[r²SCAN shifted to the HSE06 gap] HgSnGeO5 (C2/c): refractive index in the long-wavelength limit = 1.95, clamped-ion dielectric permittivity ε(∞) = 3.82, index of refraction at 589 nm = 2.01, optical anisotropy Δn in the long-wavelength limit = 0.125, birefringence at a wavelength of 589 nm = 0.134, Abbe coefficient = 22
[r²SCAN+rVV10 shifted to the HSE06 gap] BaAl₂Te₂Se₂ (Cccm): refractive index in the long-wavelength limit = 2.36, clamped-ion dielectric permittivity ε(∞) = 5.59, index of refraction at 589 nm = 2.50, optical anisotropy Δn in the long-wavelength limit = 0.178, birefringence at a wavelength of 589 nm = 0.225, Abbe coefficient = 14
[r²SCAN shifted to the HSE06 gap] PbGaO(BO₃) (Pnma): refractive index in the long-wavelength limit = 1.99, clamped-ion dielectric permittivity ε(∞) = 3.97, index of refraction at 589 nm = 2.04, optical anisotropy Δn in the long-wavelength limit = 0.105, birefringence at a wavelength of 589 nm = 0.124, Abbe coefficient = 28
[r²SCAN+rVV10 shifted to the HSE06 gap] vanadium trifluoride oxide (VOF₃) (Pc): refractive index in the long-wavelength limit = 1.89, clamped-ion dielectric permittivity ε(∞) = 3.57, index of refraction at 589 nm = 1.94, optical anisotropy Δn in the long-wavelength limit = 0.090, birefringence at a wavelength of 589 nm = 0.103, Abbe coefficient = 23